According to r²SCAN+rVV10, ZrPdBi [F-43m] has a cell volume V of 272.2 Å³, a number of formula units Z of 4 and a volume per atom of 22.68 Å³.
According to r²SCAN, Be$_{5}$MgS$_{4}$Te$_{2}$ [P3m1] has a unit cell volume (12 atoms) of 221.7 Å³.